- trigonal Zn₂Ag₂Mg₃P₄ (P3̄m1): r2SCAN Drude plasma energy ħΩ_p 1.37 eV, RMS Fermi velocity 3.85 ×10⁵ m/s, ρλ 109 ×10⁻¹⁶ Ω m², minimum plasma frequency 0.73 eV, ωp,max 1.60 eV, ρ × λ (best axis) 82.6 ×10⁻¹⁶ Ω m²
- hexagonal AlCu (P6/mmm): r2SCAN Drude plasma energy ħΩ_p 6.38 eV, RMS Fermi velocity 9.10 ×10⁵ m/s, ρλ 11.6 ×10⁻¹⁶ Ω m², minimum plasma frequency 5.76 eV, ωp,max 7.47 eV, ρ × λ (best axis) 9.13 ×10⁻¹⁶ Ω m²
- orthorhombic Sn₂SbTe₄ (Cmmm): r2SCAN+rVV10 Drude plasma energy ħΩ_p 3.22 eV, RMS Fermi velocity 4.65 ×10⁵ m/s, ρλ 25.3 ×10⁻¹⁶ Ω m², minimum plasma frequency 2.80 eV, ωp,max 3.71 eV, ρ × λ (best axis) 19.5 ×10⁻¹⁶ Ω m²
- monoclinic RhNi (C2/m): r2SCAN Drude plasma energy ħΩ_p 5.87 eV, RMS Fermi velocity 3.65 ×10⁵ m/s, ρλ 5.91 ×10⁻¹⁶ Ω m², minimum plasma frequency 4.85 eV, ωp,max 6.85 eV, ρ × λ (best axis) 4.54 ×10⁻¹⁶ Ω m²
- Ru2ZnP (Cmcm): r2SCAN Drude plasma energy ħΩ_p 4.12 eV, RMS Fermi velocity 4.53 ×10⁵ m/s, ρλ 14.3 ×10⁻¹⁶ Ω m², minimum plasma frequency 3.38 eV, ωp,max 5.10 eV, ρ × λ (best axis) 9.68 ×10⁻¹⁶ Ω m²
- PdPtSn2 (P21/m): r2SCAN Drude plasma energy ħΩ_p 6.16 eV, RMS Fermi velocity 9.00 ×10⁵ m/s, ρλ 12.3 ×10⁻¹⁶ Ω m², minimum plasma frequency 5.52 eV, ωp,max 6.67 eV, ρ × λ (best axis) 10.8 ×10⁻¹⁶ Ω m²
- Sc4C2Sb (Cmcm): r2SCAN Drude plasma energy ħΩ_p 2.04 eV, RMS Fermi velocity 2.88 ×10⁵ m/s, ρλ 42.8 ×10⁻¹⁶ Ω m², minimum plasma frequency 0.84 eV, ωp,max 3.31 eV, ρ × λ (best axis) 18.5 ×10⁻¹⁶ Ω m²
- tetragonal SnNiPt₂ (I4/mmm): r2SCAN Drude plasma energy ħΩ_p 3.62 eV, RMS Fermi velocity 4.36 ×10⁵ m/s, ρλ 19.0 ×10⁻¹⁶ Ω m², minimum plasma frequency 3.07 eV, ωp,max 4.51 eV, ρ × λ (best axis) 13.4 ×10⁻¹⁶ Ω m²
- tetragonal ZnPtLaGe₂ (P4/nmm): r2SCAN Drude plasma energy ħΩ_p 4.45 eV, RMS Fermi velocity 7.11 ×10⁵ m/s, ρλ 19.2 ×10⁻¹⁶ Ω m², minimum plasma frequency 2.42 eV, ωp,max 5.18 eV, ρ × λ (best axis) 14.7 ×10⁻¹⁶ Ω m²
- cubic Ni₃Nb₃C (Fd3̄m): r2SCAN Drude plasma energy ħΩ_p 2.73 eV, RMS Fermi velocity 2.02 ×10⁵ m/s, ρλ 14.3 ×10⁻¹⁶ Ω m², current spin polarisation P 25 %
- Cs3Na2ScF9 (P-3m1): r2SCAN Drude plasma energy ħΩ_p 0.54 eV, RMS Fermi velocity 0.72 ×10⁵ m/s, ρλ 141 ×10⁻¹⁶ Ω m², minimum plasma frequency 0.05 eV, ωp,max 0.66 eV, ρ × λ (best axis) 94.1 ×10⁻¹⁶ Ω m²
- tetragonal Ga₆PdLa (P4/mmm): r2SCAN Drude plasma energy ħΩ_p 4.68 eV, RMS Fermi velocity 7.37 ×10⁵ m/s, ρλ 17.7 ×10⁻¹⁶ Ω m², minimum plasma frequency 3.44 eV, ωp,max 5.19 eV, ρ × λ (best axis) 14.6 ×10⁻¹⁶ Ω m²